{"compound": "GaNiPu", "space_group": "P-62m", "method": "DFT-r2SCAN", "states at Fermi level with spin-orbit coupling [per eV per atom]": 0.64}
{"compound": "GePdRh", "space_group": "F-43m", "method": "DFT-r2SCAN", "permittivity at 633 nm (ε1)": -2.8, "permittivity at 633 nm (ε2)": 19}
{"compound": "AgMg2Y3(110) surface", "space_group": "P4/mmm", "system": "10.4 Å thick", "method": "PET-MAD-S 1.6 (machine-learned potential)", "surface energy [J/m²]": 1.02}
{"compound": "Cl6Cs2Ti", "space_group": "Fm-3m", "system": "electrons as charge carriers", "method": "HSE06 with spin–orbit coupling", "highest power factor over relaxation time (300 K) [×10¹⁰ W/(m K² s)]": 14, "highest power factor over relaxation time (600 K) [×10¹⁰ W/(m K² s)]": 15, "highest power factor over relaxation time (900 K) [×10¹⁰ W/(m K² s)]": 13}